Simulation summary

ScMg3Pt4 (Im-3m)
functional: r²SCAN
formation enthalpy: -0.99 eV per atom

LiMn2O4 (Pm)
functional: r2SCAN+U
remark: the magnetic order is undecided
largest atomic magnetic moment: 3.34 Bohr magnetons
magnetic polarization J: 1.20 T
E(lowest non-FM order) − E(FM): 1 meV per magnetic atom

MgO (Fm-3m)
functional: LAK
harmonic average of the effective mass of holes over crystal directions: 0.915 mₑ

LuVO3 (Fddd)
functional: r2SCAN+U
ρ_calc: 7.25 g/cm³
decomposition energy (negative if stable): 96 meV atom⁻¹

LaMgSb2 (P4/nmm)
functional: r2SCAN+rVV10
computed E_gap: 0.00 eV

B2AlN3 (I-4m2)
functional: GGA-PBE
computed lowest direct band-gap energy E_dir: 3.564 eV

cassiterite (SnO2), at 3 GPa
functional: PET-OMAD-S (machine-learned potential)
softest optical mode frequency at q = 0 (negative if unstable): 32.36 cm^-1

Au6SeS3 (P1), compare: mixture
functional: LDA
V0 (LDA): 22.06 Å³ per atom
E_form calculated within the LDA: 0.036 eV per atom

LaMn4Sb12 (Im-3), double counting: fixed, kelvin: 600
functional: PBEsol+DMFT at 600 K with a fixed double counting
magnetic-ion character at the poorer band edge in DMFT, set to 0 if gapless or if a wide band determines the gap: 0.0 %

LuZnIn (P-62m)
functional: r²SCAN
ρ_calc: 9.35 g/cm³
energy of cohesion: 3.19 eV per atom
DOS at the Fermi level: 0.24 per eV per atom

Gd3Co13Ni2 (P6/mmm)
functional: r²SCAN
largest atomic magnetic moment: 7.28 Bohr magnetons
magnetic polarization J: 0.00 T
unsigned degree of spin polarisation at EF: 74 %
E(lowest non-FM order) − E(FM): -58 meV per magnetic atom

Rb2Li2ZrTe4 (C2/m)
functional: r²SCAN
remark: without LO-TO splitting
highest-frequency Γ mode without LO–TO splitting: 360 cm^-1

Ag3BiO3 (I41)
functional: r2SCAN, averaged at 300 K
average effective mass of holes: 5.10 mₑ

A15 V3Ir
functional: r²SCAN
formation enthalpy: -0.56 eV per atom

B2 ScMg
functional: GGA-PBEsol
density of states within about 0.2 eV of the Fermi energy: 1.219 states/eV per atom
⟨vF⟩: 3.091 10⁵ m/s
Drude plasma energy ħω_p averaged over directions: 4.293 eV
orientationally averaged ρλ figure of merit: 9.921 10⁻¹⁶ Ω m²

LiPdH (P4/mmm), compare: mixture
functional: RPBE
volume calculated with the RPBE functional: 10.69 Å³ per atom
RPBE formation energy: -0.360 eV per atom

Tl4BaV2O8 (I41/a)
functional: an optimally tuned hybrid with spin-orbit coupling
computed E_gap: 3.74 eV

Fe3Al2Cr3O12 (R3)
functional: r²SCAN
computed minimum direct band gap: 1.08 eV

FeS (P4/nmm), nanosheet, 4 layers
functional: LDA
remark: doubtful
cleavage energy: 0.29 J m⁻²

PdNiSe4 (P2/m)
functional: GGA-PBE
density of states within about 0.4 eV of the Fermi energy: 0.434 states/eV per atom
G_VRH: 20.09 GPa
VRH Young's modulus: 52.88 GPa
maximum phonon frequency at Γ (simulation cell): 257.3 cm^-1

MoWAl6 (P4/mmm)
functional: SevenNet-l3i5 (machine-learned potential)
softest optical mode frequency at q = 0 (negative if unstable): 99.96 cm^-1

Pt, +1.5% uniaxial strain along [110]
functional: r²SCAN
EPC constant λ: 0.707
conduction-electron mean free path at 300 K: 5.024 nm
lab value: unstrained Pt (Fm-3m): electron–phonon coupling constant = 0.6 (empirical, from tunnelling, Tc and specific heat)

TiNb2O3 (Imma)
functional: r2SCAN+U
volume per atom: 12.1 Å³ per atom

Ta3O7F (Pmmn)
functional: r2SCAN+rVV10
formation enthalpy: -3.20 eV per atom

half-Heusler LiZnP, -1.5% uniaxial strain along [001]
functional: GGA-PBEsol
softest optical mode frequency at q = 0 (negative if unstable): 238.1 cm^-1
lattice thermal conductivity perpendicular to the c axis at 300 K: 10.20 W/m·K

Be3Pt2Se5 (I-4m2)
functional: HSE
computed minimum direct band gap: 2.13 eV

SiGe2N4 (Fd-3m)
functional: GGA-PBE
static k value: 16.2

alpha-Mg
functional: GGA-PBEsol
density of states within about 0.4 eV of the Fermi energy: 0.388 states/eV per atom
C13: 24.13 GPa
maximum phonon frequency at Γ (simulation cell): 255.7 cm^-1
lab value: C13 = 21.7 GPa

Mn2Ge3O8 (R-3m)
functional: r2SCAN+U+rVV10
computed minimum direct band gap: 2.07 eV

hexagonal La2O3, -1% uniaxial strain along [11-20]
functional: GGA-PBEsol
elastic strain energy: 0.495 meV atom⁻¹
applied uniaxial stress (σ > 0 for tension): -0.956 GPa

Tl2CdGeTe4 (I-42m)
functional: r2SCAN+rVV10
effective mass of electrons: 0.24 mₑ

Mo2Al3 (I4/mmm), on the lattice of Ru2Al3
functional: GGA-PBEsol
average distance from each atom to its closest neighbor: 2.587 Å
mean bond length between the Mo site and its 14 nearest neighbours: 2.765 Å